First-principles data

Formula & Symmetry & System & Theory & Remark & Result \\
\hline
Ta₃Cr₃C (100) surface & #227 & outermost layer a half-occupied layer of Cr₂C₂, subsurface 2 Cr & r2SCAN meta-GGA & - & tensile surface stress τ averaged over in-plane directions 0.1 N/m \\
AgCuS₆ & #12 & atomically thin sheet, 2-layer stack & r2SCAN+D4 & doubtful: the cells may differ in a second way, such as a distortion that only some of them made, so their differences needn't come from the stated change & energy of cleavage 0.2 J/m2 \\
Ti₂PdCu₂Zn₂ & #166 & - & r2SCAN meta-GGA & - & number of electrons in occupied 3d states per Ti atom 3.1; centroid of the occupied Ti 3d PDOS (EF = 0) -1.71 eV; number of electrons in occupied 4d states per Pd atom 9.4; centroid of the occupied Pd 4d PDOS (EF = 0) -3.34 eV; number of electrons in occupied 3d states per Cu atom 9.7; centroid of the occupied Cu 3d PDOS (EF = 0) -3.33 eV \\
Ca₃Cu₂O₅ & #71 & T = 300 K & r2SCAN meta-GGA & - & phonon frequency at which cumulative κ_lat reaches 50% of the total 115 cm-1; phonon frequency at which cumulative κ_lat reaches 90% of the total 270 cm-1 \\